Formula & Space group & Method & States at the Fermi level [per eV per atom] \\
\hline
SrCuSn$_{2}$Se$_{4}$ & No. 63 & r2SCAN+rVV10 & 0.29 \\
Ta$_{2}$NbPt$_{3}$ & No. 51 & DFT-r2SCAN & 0.47 \\
Y$_{8}$GeSb$_{5}$ & No. 82 & r2SCAN+rVV10 & 0.60 \\
Y2CuAuAl6 & P4mm & DFT-r2SCAN & 0.25 \\
CaCu$_{5}$Ga$_{2}$ & No. 71 & DFT-r2SCAN & 0.39 \\
Ag$_{4}$AuSb & No. 6 & DFT-r2SCAN & 0.26 \\
BaMn2Am2O7 & I4/mmm & r2SCAN+U & 0.23 \\
Hf$_{2}$CoNi$_{6}$ & No. 12 & DFT-r2SCAN & 0.78 \\
PtCu$_{2}$Zn & No. 123 & DFT-r2SCAN & 0.19 \\
Fr$_{3}$Co$_{2}$Cl$_{8}$ & No. 166 & r2SCAN+U+rVV10 & 0.67 \\
Sn4P3 & R-3m & DFT-r2SCAN & 0.24 \\
SrPtSn4 & Cmcm & DFT-r2SCAN & 0.43 \\
TaRuB & No. 55 & DFT-r2SCAN & 0.51 \\
LaYAl2 & Amm2 & DFT-r2SCAN & 0.70 \\
ScTiFe$_{4}$ & No. 216 & DFT-r2SCAN & 0.41 \\
Ti$_{4}$Co$_{2}$Pt$_{3}$ & No. 164 & DFT-r2SCAN & 0.50 \\
C$_{16}$H$_{4}$AgCl$_{4}$N$_{8}$ & No. 88 & r2SCAN+rVV10 & 0.14 \\
La3MgN & Cmmm & r2SCAN+rVV10 & 0.82 \\
Sc$_{4}$MgIr$_{5}$ & No. 123 & DFT-r2SCAN & 0.22 \\
Y3Co2Si7 & Cmmm & DFT-r2SCAN & 0.46 \\
BaIn$_{2}$Ga$_{2}$ & No. 139 & DFT-r2SCAN & 0.19 \\
Ca$_{2}$Fe$_{12}$P$_{7}$ & No. 6 & DFT-r2SCAN & 0.37 \\
Mg3Ag2Ga3 & Cmcm & DFT-r2SCAN & 0.33 \\
ScMg$_{2}$In & No. 38 & DFT-r2SCAN & 0.42 \\